{"compound": "C₉H₁₁ClN₆O₂", "space_group": "P2₁, No. 4", "method": "r2SCAN+rVV10", "average volume per atom [Å3/atom]": 9.6}